Calculated properties

Calculations on CS2 in Pbcn with LDA yield a unit cell volume (12 atoms) of 269.5 Å³ and a volume per atom of 22.46 Å³.

Calculations on Cs2KSbF6 in Fm-3m with PBEsol yield a unit cell volume (Z = 4) of 841.6 Å³ and a volume per atom of 21.04 Å³.

Calculations on KAg2BaO4 in P4/mmm with r2SCAN yield a unit cell volume of 128.3 Å³, a number of formula units Z of 1 and a volume per atom of 16.04 Å³.

With PBE, we obtain for CdS in P63mc a unit cell volume (Z = 10) of 520.5 Å³ and a volume per atom of 26.03 Å³.

With MACE-MPA-0 (machine-learned potential), we obtain for TiMoAl6 in P4/mmm a unit cell volume (8 atoms) of 120.0 Å³.

With r2SCAN, we obtain for Ag7Ga5 in C2/m a unit cell volume of 407.5 Å³ and a number of atoms in the cell of 24.

Calculations on Hf2ZrSiO8 in Pmm2 with PBE yield a unit cell volume of 130.5 Å³, a number of atoms in the cell of 12 and a volume per atom of 10.88 Å³.

With r2SCAN, we obtain for SrEuP2O6 in P3m1 a unit cell volume of 140.0 Å³, a number of formula units Z of 1 and a volume per atom of 14.00 Å³.

With SCAN, we obtain for InScN2 in P-4m2 a unit cell volume of 60.15 Å³ and a number of formula units Z of 1.

Calculations on La4Bi2N2Se in C2/m with r²SCAN+rVV10 yield a unit cell volume (Z = 2) of 531.4 Å³.

With PBEsol, we obtain for Cr2HF in P-4m2 (remark: not the ground state) a unit cell volume (Z = 1) of 41.19 Å³.

Calculations on ordered WSe1.25Te0.75 in Cm with MACE-MPA-0+D3(BJ) (machine-learned potential) yield a unit cell volume of 535.1 Å³, a number of atoms in the cell of 24 and a volume per atom of 22.30 Å³.

Calculations on half-Heusler HfIrSb in F-43m with r²SCANh yield a unit cell volume of 247.0 Å³ and a number of atoms in the cell of 12.

Calculations on C18H4Cl4P4S4 in P-1 with r²SCAN+D3(BJ) yield a unit cell volume (Z = 1) of 515.6 Å³.

Calculations on SrCa2Pd9 in R-3m with PBEsol yield a unit cell volume (hexagonal axes) of 653.5 Å³ and a number of formula units Z of 3.

With PBEsol, we obtain for ordered MgGa0.5Al1.5O4 in Cm a unit cell volume (28 atoms) of 281.7 Å³.